Calculated properties

Hf3Ru2Pt (P4/mmm) was studied in PET-OMat-S (machine-learned potential), where its E_f equals -0.8 eV/atom.